Simulation summary

Ba5Sb (C2/m, #12) by DFT-r2SCAN => states at the Fermi level 0.88 per eV per atom
LaZrCo2Si2 (P-3m1, #164), under biaxial strain of -2% in the (0001) plane by SevenNet-l3i5 (machine-learned potential) => volume 17 Å³ per atom
Sc4SnS8 (C2/m, #12) by DFT-r2SCAN => density 3.16 g/cm³, energy above competing phases 35 meV/atom
La4RhGe3 (Pmm2, #25) by DFT-r2SCAN => plasma frequency 2.28 eV, rms Fermi velocity 2.75 ×10⁵ m/s, resistivity times mean free path 28.9 ×10⁻¹⁶ Ω m², lowest plasma frequency 1.41 eV, highest plasma frequency 2.82 eV, resistivity times mean free path along best axis 20.8 ×10⁻¹⁶ Ω m²
VSbF2 (C2/m, #12) by r²SCAN+U+rVV10 => density 4.75 g/cm³
Al11S16 (P-4m2, #115) by DFT-r2SCAN => energy of formation -1.2 eV per atom
Sr2Sn(Se4)(OH)6·6H2O (P-1, #2) by r²SCAN+SOC (remark: The undoped crystal's own electrons and holes change the coefficient by 10 μV/K or more up to 10¹⁸ per cm³ at 600 K and up to 10¹⁹ at 900 K, and the second set's often at heavier doping and lower temperature too. Those values, of which some even have their sign reversed, hang on the gap, and on giving electrons and holes the same relaxation time. r2SCAN usually makes a gap too narrow. HSE06 gives these bands a gap of 1.45 eV) => undoped Seebeck coefficient with scattering by density of states (600 K) -711 μV/K, undoped Seebeck coefficient with scattering by density of states (900 K) -509 μV/K
orthorhombic Ba2SiO4 (Pnma, #62), calculated at 300 K by DFT-r2SCAN => lattice thermal conductivity 1.2 W/(m K), isotopically pure lattice thermal conductivity 1.2 W/(m K), lattice thermal conductivity in 100 nm grains 1.0 W/(m K), lattice thermal diffusivity 0.58 mm²/s, isochoric heat capacity 1.99 MJ/(m³ K), heat capacity weighted anharmonic linewidth percent of frequency 4.8
La8PSe4S3 (R-3m) by r²SCAN+rVV10 => colour CIELAB (L*) 46, colour CIELAB (a*) 25, colour CIELAB (b*) -4, colour CIELAB (C*) 26
ordered Na2.5Li0.5AlF6 (R-3, #148) by DFT-r2SCAN => net moment 0.0 μB per atom
La4N2Se3 (C2/c, #15), Se_{N} defect by r²SCAN+rVV10 with HSE06 band edges (remark: further charges may be stable) => transition level above valence band (+1/0) 2.35 eV, transition level below conduction band (+1/0) 0.04 eV
Cs4MnAs2S8 (P-1), (001) surface, ending in Cs over MnS, from the bulk band edges by DFT-HSE06 => surface ionization energy 4.5 eV
Sr3Cr2TiO9 (C2) by r²SCAN+U shifted to the HSE06 gap => theoretical onset above band gap 0.26 eV, onset of direct absorption at 10 per μm 2.57 eV, direct absorption at 589 nm 0.00 per μm, efficiency of an ideal solar cell 0.5 μm thick by direct absorption 12.0 %
AgIr2Cu (P4/mmm, #123) by DFT-PBEsol => energy of formation 0.4 eV per atom
BiNiSe (P2_13, #198) by r²SCAN+rVV10 => net moment 0.0 μB per atom
Tm5S7 (C2/m, #12) by DFT-r2SCAN => plasma frequency 2.27 eV, rms Fermi velocity 6.31 ×10⁵ m/s, resistivity times mean free path 61.7 ×10⁻¹⁶ Ω m², lowest plasma frequency 0.97 eV, highest plasma frequency 3.44 eV, resistivity times mean free path along best axis 27.6 ×10⁻¹⁶ Ω m²
La3ZrO (Pm-3m, #221) by AM05 => bulk modulus 67 GPa
film of tetragonal SrNb4O6(001) on cubic C(110), lattice match 3 by r²SCAN+rVV10 => shortest distance across 2.14 Å
Sr2Zn3Al4Si (P-4m2, #115) by DFT-r2SCAN => unscreened plasma energy of free electrons 4.16 eV, least unscreened plasma energy over polarisations 2.95 eV, lowest plasmon 12.87 eV, sunlight absorbed by an opaque piece 40 %, daylight through a 10 nm film 19 %, width of hyperbolic range 0.00 eV
SrSnO3 (Imma), Co on Sn's site by r²SCAN with HSE06 band edges (remark: further charges may be stable; The perfect crystal gains by a distortion that a defect or a carrier set off in another calculation, so it is probably unstable at 0 K, and these numbers are for the undistorted form) => zero phonon line (electron capture at charge +1) 2.29 eV, relaxation energy (electron capture at charge +1) 0.59 eV, mean phonon energy (electron capture at charge +1) 72 meV, lower bound on the Huang Rhys factor (electron capture at charge +1) 8.3, classical barrier to nonradiative capture (electron capture at charge +1) 1.21 eV, emission peak if radiative (electron capture at charge +1) 1.70 eV
PrIrP (I4_1md, #109) by DFT-r2SCAN => states at Fermi level with spin-orbit coupling 0.61 per eV per atom
PbCu3S4(0001) slab (P3m1, #156), slab: large by DFT-r2SCAN => adsorption energy of H by r2SCAN 0.19 eV
KPO3 (P2_1/c, #14), S_{O} defect, on the 4e position, fractional coordinates 0.27, 0.55, 0.03 by r²SCAN with HSE06 band edges (remark: further charges may be stable) => transition level above valence band (+2/0) 1.39 eV, transition level below conduction band (+2/0) 5.65 eV
C15 TbMn2 by DFT-r2SCAN => energy of formation -0.1 eV per atom